DFT results

| Compound | Symmetry | Case | Theory | Remark | Result |
|---|---|---|---|---|---|
| alpha-Al2O3 | R-3c | interstitial Cu, in the growth that favours it most | r2SCAN with HSE06 band edges | - | ΔEf(q = +1) with the Fermi energy at the VBM 1.85 eV; ΔEf(q = -1) with the Fermi energy at the VBM 16.32 eV; ΔEf(q = -2) with the Fermi energy at the VBM 24.55 eV; ΔEf(q = -3) with the Fermi energy at the VBM 33.49 eV |
| rhombohedral KErO2 | R-3m, rhombohedral | missing O atom (VO), in the growth that favours it most | r2SCAN with HSE06 band edges | further charges may be stable | ΔEf(q = +2) with the Fermi energy at the VBM -4.28 eV; ΔEf(q = +1) with the Fermi energy at the VBM -1.72 eV; ΔEf(q = 0) with the Fermi energy at the VBM 2.48 eV |
| Ta9VO25 | I-4 | V vacancy, in the growth that favours it most | r2SCAN with HSE06 band edges | further charges may be stable | ΔEf(q = +3) with the Fermi energy at the VBM 0.46 eV; ΔEf(q = +2) with the Fermi energy at the VBM 1.83 eV; ΔEf(q = +1) with the Fermi energy at the VBM 4.02 eV; ΔEf(q = 0) with the Fermi energy at the VBM 6.04 eV; ΔEf(q = -1) with the Fermi energy at the VBM 8.14 eV; ΔEf(q = -2) with the Fermi energy at the VBM 10.86 eV |
| monoclinic SrSnV2O8 | C2/c, monoclinic | missing Sn atom (Va_Sn), in the growth that favours it most | r2SCAN with HSE06 band edges | further charges may be stable | ΔEf(q = +3) with the Fermi energy at the VBM 4.02 eV; ΔEf(q = +2) with the Fermi energy at the VBM 4.34 eV; ΔEf(q = +1) with the Fermi energy at the VBM 5.07 eV; ΔEf(q = 0) with the Fermi energy at the VBM 6.48 eV; ΔEf(q = -1) with the Fermi energy at the VBM 8.39 eV; ΔEf(q = -2) with the Fermi energy at the VBM 11.27 eV |
| rhombohedral ScInO3 | R-3, rhombohedral | Mg atom occupying a Sc lattice site (MgSc), in the growth that favours it most | r2SCAN with HSE06 band edges | - | ΔEf(q = +2) with the Fermi energy at the VBM 1.28 eV; ΔEf(q = 0) with the Fermi energy at the VBM 1.76 eV; ΔEf(q = -1) with the Fermi energy at the VBM 2.77 eV |
| tetragonal ordered CuGa0.5Al0.5Se2 | I-42m, tetragonal | Cu on the Ga site (CuGa), in the growth that favours it most | r2SCAN with HSE06 band edges | further charges may be stable | ΔEf(q = -1) with the Fermi energy at the VBM 0.78 eV; ΔEf(q = -2) with the Fermi energy at the VBM 1.91 eV |
| Ba2MgSi2O7 | P-421m | N on O's site, site 2c at 0 0.5 0.86, in the growth that favours it most | r2SCAN with HSE06 band edges | - | ΔEf(q = +1) with the Fermi energy at the VBM 1.02 eV; ΔEf(q = 0) with the Fermi energy at the VBM 2.12 eV; ΔEf(q = -1) with the Fermi energy at the VBM 4.75 eV |
| monoclinic ordered AgAlTe0.5S1.5 | C2, monoclinic | S on the Al site (SAl), in the growth that favours it most | r2SCAN with HSE06 band edges | - | ΔEf(q = +2) with the Fermi energy at the VBM 2.66 eV; ΔEf(q = 0) with the Fermi energy at the VBM 3.80 eV; ΔEf(q = -1) with the Fermi energy at the VBM 4.84 eV; ΔEf(q = -2) with the Fermi energy at the VBM 7.02 eV; ΔEf(q = -3) with the Fermi energy at the VBM 9.09 eV |